Q: What does r²SCAN give for tetragonal B1 Ta2 [I4/mcm]?
A: The unit cell volume is 163.0 Å³, the number of formula units Z is 4 and the volume per atom is 13.58 Å³.

Task: estimate the GGA-PBEsol result for Ru3AlCo3 [R3m] (remark: not the ground state).
Answer: unit cell volume (hexagonal axes, 21 atoms) 257.5 Å³

Task: estimate the r²SCAN result for SrRhPdGa2 [I-4m2].
Answer: conventional cell volume 195.4 Å³ and number of formula units Z 2

Q: What does PET-OMat-S (machine-learned potential) give for TaWRh6 [P4/mmm]?
A: The unit cell volume (Z = 1) is 116.5 Å³.

Task: estimate the GGA-PBEsol result for monoclinic B1 Fe1 Si1 [C2/m].
Answer: volume of the unit cell (Z = 4) 119.0 Å³

Task: estimate the r2SCAN+rVV10 result for triclinic F3 Li1 Ni1 [P1].
Answer: conventional cell volume 193.0 Å³ and number of atoms in the cell 20

Q: What does rev-vdW-DF2 give for orthorhombic Br2 Cr2 I1 P1 [Pmm2]?
A: The cell volume V is 146.5 Å³ and the number of formula units Z is 1.

Q: What does PET-MAD-S 1.6 (machine-learned potential) give for orthorhombic Cu1 Pd3 W2 [Pmm2]?
A: The unit cell volume is 86.91 Å³, the number of formula units Z is 1 and the volume per atom is 14.49 Å³.

Q: What does GGA-PBEsol give for tetragonal Co1 Ge3 La1 [I4mm]?
A: The cell volume is 181.0 Å³ and the number of formula units Z is 2.

Q: What does GGA-PBEsol give for Ga2PSb [F-43m]?
A: The volume of the unit cell (64 atoms) is 1549 Å³.

Task: estimate the GGA-PBEsol result for hexagonal Pt1 Si1 [P6₃mc].
Answer: unit cell volume (Z = 2) 75.67 Å³ and volume per atom 18.92 Å³

Task: estimate the GGA-PBEsol result for cubic ZnTe.
Answer: conventional cell volume 223.0 Å³ and number of formula units Z 4